Ba3FeTa2O9 in C2/m, monoclinic by r²SCAN+U shifted to the HSE06 gap => refractive index at 27° from [001] at a wavelength of 589 nm 2.18, refractive index for 589 nm light polarised at an angle of 17° to the b-axis 2.21, RI at 589 nm (vibration direction 31° from a) 2.22
KRh(SeO4)2 in R-3, rhombohedral by r²SCAN shifted to the HSE06 gap => refractive index for 589 nm light polarised normal to the c axis 1.93, refractive index for 589 nm light polarised parallel to the c-axis 1.89